alpha-divanadium pentoxide (space group No. 59), Sb-for-vanadium substitution, on 1 of 8 sublattice sites / DFT (r2SCAN) (remark: doubtful) / b lattice parameter 11.63 angstrom / cell parameter along the c axis 4.336 angstrom / per-atom volume change ΔV/V0 1.158 %